Simulation summary

According to PBEsol, ZrLiKF6 (space group P312) (remark: doubtful) has a hole mass (harmonic mean over directions) of 7.492 m_e. At the r2SCAN level, In2NbTi (space group P4/mmm) shows a quadrupole coupling size (Nb) of 39.7 MHz, a highest NQR line (Nb) of 6.62 MHz, a field gradient Vzz (In) of -13.5 ×10²¹ V/m², a field gradient's asymmetry (In) of 0.20, a quadrupole coupling size (In) of 251 MHz and a highest NQR line (In) of 41.7 MHz. At the r2SCAN level, Al2SrBaGe2 (space group P-3m1) shows an elastic constant (C11) of 121 GPa, an elastic constant (C12) of 32.8 GPa, an elastic constant (C13) of 20.8 GPa, an elastic constant (C33) of 70.5 GPa, an elastic constant (C44) of 35.5 GPa and an elastic constant (C14) of -3.0 GPa. At the r2SCAN level, KNO3 phase IV (space group Pnma) shows a quadrupole coupling size (N) of 0.073 MHz and a highest NQR line (N) of 0.068 MHz. According to r2SCAN, the (111) VYO4 surface (space group P4/nbm) has a surface energy of 0.78 J/m2. At the r2SCAN+rVV10 level, the (001) SnIn2MgAs4 surface (space group I-42m) (terminated by a half-occupied layer of In over 2 As, from the bulk band edges) shows a surface ionization energy of 4.97 eV. According to HISS, the (11-20) Nb3ZrC3 surface (space group R3m) (t_film = 6.3 Å) has a theoretical band gap of 0.00 eV. According to r2SCAN+rVV10, Bi3In (space group C222) (remark: metallic, and in good metals electrons carry most of the heat) has a bulk over shear modulus of 6.26, a longitudinal sound speed of 2.50 km/s, a transverse sound speed of 0.91 km/s, a mean sound speed of 1.03 km/s, a Debye temperature of 97 K and a minimum lattice thermal conductivity of 0.24 W/(m K). According to r2SCAN, Sn4Au3PdBa2 (space group P-4m2) has a formation energy of -0.67 eV/atom. Experimentally, Cr5Si3 (I4/mcm) has a density of 5.9 g/cm³ (X-ray). At the r2SCAN level, W5Si3-type Cr5Si3 shows a density of 5.86 g/cm³, an energy above competing phases of 26 meV/atom, a cohesive energy of 4.12 eV/atom and a states at Fermi level of 0.53 per eV per atom. According to r2SCAN shifted to the HSE06 gap, CdCu2GeSe2S2 (space group C2) has a refractive index at 589 nm (at 8° from c) of 3.13, a refractive index at 589 nm (along b) of 3.15 and a refractive index at 589 nm (nearly perpendicular to the bc plane) of 3.30. At the PBEsol level, Pd5CoTi2 (space group Cmcm) shows a largest atomic moment of 0.95 μB, a magnetisation of 0.07 T, a size of the spin polarisation at Fermi level of 80 % and a lead of parallel spins over the best other order of 30 meV per magnetic atom.